Q: What does GFN1-xTB (tight binding) give for orthorhombic W3NbS8 (Imm2, orthorhombic)?
A: The unit-cell volume is 405.3 Å³ and the number of formula units Z is 2.

Q: What does r2SCAN+D3(BJ)-ATM give for monoclinic Ga6P5As (C2, monoclinic)?
A: The unit-cell volume (24 atoms) is 490.1 Å³ and the volume per atom is 20.42 Å³.

Q: What does OFR2 give for Al5Si (Cmmm)?
A: The unit-cell volume (Z = 2) is 186.0 Å³ and the volume per atom is 15.50 Å³.

Task: estimate the r2SCAN+rVV10 result for rhombohedral AuSr2O2I (R-3m, rhombohedral).
Answer: unit-cell volume (hexagonal axes) 439.2 Å³ and number of atoms in the cell 18

Task: estimate the DFT (LDA) result for fcc cobalt metal.
Answer: unit-cell volume 40.07 Å³, number of atoms in the cell 4 and volume per atom 10.02 Å³

Task: estimate the DFT (r2SCAN) result for LaFe4Zn8 (I4/mmm).
Answer: unit-cell volume 394.2 Å³, number of atoms in the cell 26 and volume per atom 15.16 Å³

Q: What does DFT (PBEsol) give for orthorhombic PtYGe (Imm2, orthorhombic)?
A: The unit-cell volume is 228.2 Å³, the number of atoms in the cell is 12 and the volume per atom is 19.02 Å³.

Task: estimate the DFT (r2SCAN) result for orthorhombic InZnPO (Pmc2_1, orthorhombic).
Answer: unit-cell volume (8 atoms) 142.0 Å³ and volume per atom 17.75 Å³

Task: estimate the PET-MAD-S 1.6 (machine-learned potential) result for monoclinic Ta2Se3 (P2_1/m, monoclinic).
Answer: unit-cell volume 204.3 Å³ and number of atoms in the cell 10

Task: estimate the DFT (r2SCAN) result for tetragonal MnCu4Se4 (I-42m, tetragonal).
Answer: unit-cell volume (Z = 2) 349.0 Å³ and volume per atom 19.39 Å³

Q: What does DFT (r2SCAN) give for KMg2Cd2As3 (R-3m)?
A: The unit-cell volume (hexagonal axes, Z = 3) is 616.1 Å³.

Q: What does hybrid DFT (HSE06) give for tetragonal BiIn2Ni4Ti4Sb (I-4, tetragonal)?
A: The unit-cell volume (Z = 2) is 414.4 Å³.

Task: estimate the DFT (PBE) result for monoclinic silicon(IV) oxide (SiO2) (C2/c, monoclinic).
Answer: unit-cell volume 496.4 Å³ and number of formula units Z 12

Task: estimate the PET-MAD-S 1.6 (machine-learned potential) result for simple cubic elemental bismuth.
Answer: unit-cell volume 34.45 Å³ and number of atoms in the cell 1

Task: estimate the DFT (r2SCAN) result for monoclinic PaLaBa2O6 (P2_1/c, monoclinic).
Answer: unit-cell volume (20 atoms) 357.2 Å³ and volume per atom 17.86 Å³

Q: What does DFT (PBEsol) give for orthorhombic Ag3Ir (Pmm2, orthorhombic)?
A: The unit-cell volume (4 atoms) is 63.45 Å³.